DFT results

Crystal & Symmetry & Functional & Volume of the unit cell (Z = 8) [Å³] & Volume per atom [Å³] \\
\hline
tetragonal TlS & I4/mcm, #140 & GGA-PBEsol & 404.7 & 25.29 \\